| crystal | symmetry | system | functional | remark | result |
|---|---|---|---|---|---|
| Li4Ni3Ti3Sn2O16 | P1 | - | r2SCAN+U | - | magnetization 0.16 T |
| filled skutterudite Ru4BaSb12 | - | - | r²SCAN | - | formation energy per atom -0.39 eV per atom |
| Ta5Os | P4/mmm | - | GGA-PBEsol | - | lowest ω_opt(Γ) (< 0 if imaginary) 82.68 1/cm |
| In8FeY2 | P4/mmm | - | r²SCAN | - | nearest-neighbour bond length d(Fe–In) 2.73 Å; NN In–In separation 2.95 Å; nearest-neighbour bond length d(Y–In) 3.25 Å |
| lithium hexafluorosilicate (Li2SiF6) | P321 | - | GW (G₀W₀@r2SCAN) | - | theoretical direct gap E_g^dir 14.35 eV; Z(VBM) 0.84; quasiparticle weight at the conduction band minimum 0.90 |
| silver fluoride (AgF) | Pmmn | - | r²SCAN | - | average Bader charge of Ag 0.74 e; average Bader charge of F -0.74 e |
| Zn2TbPN4 | I-42m | - | r²SCAN | - | basal-plane hole effective mass 0.72 m₀; hole mass parallel to the c-axis 0.84 m₀ |
| AgCu4Y | F-43m | - | r²SCAN | - | elastic shear modulus 41.8 GPa; Young's modulus 112 GPa; Poisson's ratio 0.34; density 8.41 g/cc; K 118 GPa; universal anisotropic index 0.01 |
| Mg4In3 | P63/m | Si substituting for In, 16.7% Si | r2SCAN+SOC | - | average DOS within approximately ±0.4 eV of the Fermi level 0.393 states/eV per atom |
| C14H12Br2CdN4S2 | P-1 | - | r2SCAN+rVV10 | - | distance to the convex hull 240 meV per atom; cohesive energy per atom 4.80 eV per atom; density 2.22 g/cc |
| NiTiGe2 | P4/nmm | - | r²SCAN | - | average interband contribution to Im(ε) in the 800–2500 nm range 39 |
| Os2BiO6 | C2/c | - | r²SCAN | - | total DOS at the Fermi energy calculated with SOC 0.43 per eV per atom |
| YPt4Ag | F-43m | - | r2SCAN+rVV10 | - | magnetization M 0.00 μ_B/atom |
| WPbTeOx glass (W:Pb:Te = 40:22:38) | - | - | r2SCAN+rVV10 | a learned potential made the glass | minimum thermal conductivity at 300 K (Cahill-Pohl model) 0.49 W m⁻¹ K⁻¹; Cahill-Pohl lower limit to the thermal conductivity at high T 0.51 W m⁻¹ K⁻¹; speed of sound (longitudinal) 2.76 km s⁻¹; transverse sound velocity v_t 1.54 km s⁻¹ |
| Hg2KRbAs2 | P-3m1 | - | r2SCAN+rVV10 | - | phonon free energy F_ph(50 K) 16 meV per atom; phonon free energy F_ph(100 K) 7 meV per atom; phonon free energy F_ph(200 K) -25 meV per atom; phonon free energy F_ph(298 K) -70 meV per atom; phonon free energy F_ph(600 K) -250 meV per atom; phonon free energy F_ph(1000 K) -549 meV per atom |
| FrOsF6 | R-3m | +2% biaxial strain in the (10-10) plane | MN15-L | - | magnetization M 0.38 μ_B/atom |